Simulation summary

Calculations on Ga3NAs2 [I-4m2] with DFT (PBEsol) (remark: without LO-TO splitting) yield a highest zone-center phonon of 435 cm⁻¹.

Calculations on 2H-ScCuO2 [P63/mmc] with DFT (PBEsol) (remark: without LO-TO splitting) yield a highest zone-center phonon of 740 cm⁻¹.